First-principles data

La8PdGe2 in C2/m, monoclinic by r²SCAN → energy above the hull (EAH) 78 meV atom⁻¹, atomisation energy per atom 4.44 eV per atom, density of states at the Fermi level 0.95 per eV per atom, unrenormalised electronic heat capacity coefficient 24.6 mJ/(mol K²), density 6.66 g cm⁻³
MnPt6Al5 in C2/m, monoclinic by r²SCAN → energy above the hull (EAH) 82 meV atom⁻¹, atomisation energy per atom 5.58 eV per atom, density of states at the Fermi level 0.27 per eV per atom, unrenormalised electronic heat capacity coefficient 7.6 mJ/(mol K²), density 12.99 g cm⁻³, ΔHf (incl. SOC) -0.939 eV per atom
Ba5BiAt5 in C2/m, monoclinic by r²SCAN+rVV10 → energy above the hull (EAH) 23 meV atom⁻¹, density of states at the Fermi level 0.47 per eV per atom, unrenormalised electronic heat capacity coefficient 12.2 mJ/(mol K²), density 6.08 g cm⁻³, ΔHf (incl. SOC) -1.414 eV per atom
Hf2NiAl8 in P4/mmm, tetragonal by r²SCAN → energy above the hull (EAH) 26 meV atom⁻¹, atomisation energy per atom 4.63 eV per atom, density of states at the Fermi level 0.37 per eV per atom, unrenormalised electronic heat capacity coefficient 9.7 mJ/(mol K²), density 5.88 g cm⁻³, ΔHf (incl. SOC) -0.439 eV per atom